Computed values

When Ag2AuIn (F-43m) is calculated with r²SCAN, the partial DOS of Ag 4d states at EF per eV and Ag atom is 0.047, the partial DOS of Au 5d states at EF per eV and Au atom is 0.078, the partial DOS of In 5s states at EF per eV and In atom is 0.12 and the partial DOS of In 5p states at EF per eV and In atom is 0.46.